{"formula": "CdGeO3 ilmenite", "xc": "r²SCAN+rVV10", "cell volume (hexagonal axes, Z = 6) [Å³]": 336.6}
{"formula": "tetragonal AuMg2GaO4", "sg": "I-42m", "xc": "r²SCAN", "cell volume [Å³]": 203.8, "number of formula units Z": 2}
{"formula": "monoclinic Cu2S", "sg": "P2_1/c", "xc": "r²SCAN+rVV10", "cell volume (Z = 4) [Å³]": 173.8}
{"formula": "orthorhombic K3PO4", "sg": "Pnma", "xc": "r²SCAN", "cell volume [Å³]": 536.0, "number of atoms in the cell": 32}
{"formula": "trigonal PbSn2Se2Te", "sg": "P3m1", "xc": "r²SCAN", "cell volume (6 atoms) [Å³]": 177.9}
{"formula": "Ba", "sg": "Fm-3m", "xc": "r²SCAN", "cell volume [Å³]": 270.5, "number of atoms in the cell": 4}
{"formula": "tetragonal SrLa2Ga2O7", "sg": "I4/mmm", "xc": "PBE0", "cell volume (Z = 2) [Å³]": 324.5}
{"formula": "tetragonal FePt3", "sg": "P4/mmm", "xc": "SevenNet-l3i5 (machine-learned potential)", "cell volume (4 atoms) [Å³]": 59.17}
{"formula": "cubic BaSrHgSn", "sg": "F-43m", "xc": "r²SCAN", "cell volume [Å³]": 562.6, "number of formula units Z": 4}
{"formula": "LiRaPt", "sg": "P63/mmc", "xc": "r²SCAN", "cell volume [Å³]": 160.4, "number of atoms in the cell": 6, "volume per atom [Å³]": 26.74}
{"formula": "tetragonal Mn4PdAl5", "sg": "P4/mmm", "xc": "PET-OMat-S (machine-learned potential)", "cell volume [Å³]": 135.1, "number of atoms in the cell": 10}
{"formula": "tetragonal Y2CuO4", "sg": "I4/mmm", "xc": "r²SCAN", "cell volume (Z = 2) [Å³]": 171.9, "volume per atom [Å³]": 12.28}